Computed values

[r2SCAN] MoOsIr2 (Cmcm): E_form = -0.3 eV per atom
[r2SCAN+rVV10] 1L-PtSSe/1L-In2Se3-oct: interface binding energy = 13.87 meV Å⁻², interlayer spacing = 3.465 Å, interface dipole barrier = -0.093 eV
[r2SCAN] TaRu3Si2 (P4/mmm): d_NN(Ru–Si) = 2.48 Å, d_NN(Ta–Ru) = 2.78 Å
[r2SCAN+rVV10] AgInCl5 (C2/c): m_e* at 12° from c = 10 m₀, electron effective mass along the b axis = 11 m₀, effective electron mass at 12° to the a* axis = 34 m₀
[r2SCAN] layered LiRhO2, neutral V_Rh, supercell size: 28 atoms: calculated largest gap near E_F = 1.321 eV, calculated E_LUMO − E_HOMO = 0.485 eV
[r2SCAN] Ta6VW5 (Immm): V spin moment magnitude (with SOC) = 1.55 Bohr magnetons
[HSE06] 1T-PdSe2: DOS within ~0.4 eV of E_F = 0.288 states/eV per atom
[r2SCAN] Sr3Ta2O8 (C2/c), 600 K: lattice contribution to the thermal conductivity along a within one grain of size 100 nm = 1.7 W/(m K), intragranular κ_lat along the b axis (grain size 100 nm) = 1.6 W/(m K), κ_L along c in a single 100 nm grain = 2.1 W/(m K)
[HSE06] Mg2VO3 (Immm): electronic contribution to the dielectric constant = 3.69, optical refractive index = 1.92, linear birefringence = 0.100, sub-bandgap reflectance = 0.099, electronic polarizability = 6.48 Å³ per formula unit
[r2SCAN with HSE06 band edges] interface between PdCu3 and β-Ga2O3(001) (remark: this method failed its lab check): Schottky barrier to the conduction band = 1.50 eV, Schottky barrier to the valence band = 2.68 eV
[PET-OMat-S+D3(BJ) (machine-learned potential)] LuAlBr5Cl (P1): compression modulus = 16 GPa
[HSE06] Ba5SnTe6 (C2/m): calculated minimum direct band gap = 2.52 eV, calculated E_g (with SOC) = 2.18 eV, calculated direct band gap with SOC = 2.42 eV
[MACE-MPA-0 (machine-learned potential)] Li2TaNb5O16 (P1): mean atomic volume = 12 A^3/atom
[r2SCAN] MgAgInSn (P3m1): (ρλ)_ab = 16.88 10⁻¹⁶ Ω m², ρ × λ parallel to the c axis = 18.64 10⁻¹⁶ Ω m²
[r2SCAN+rVV10 shifted to the HSE06 gap] AgBi2InSe5 (Cmc21): calculated absorption onset relative to the band gap = 0.46 eV, optical absorption edge at 10 μm⁻¹ (direct transitions only) = 2.31 eV, direct absorption coefficient at 589 nm = 3.5 per μm, ideal solar conversion efficiency of a 0.5 micron thick PV cell without phonon-assisted absorption = 21.3 %
[r2SCAN+rVV10] TlTaBr6 (C2/c): E_form = -1.0 eV per atom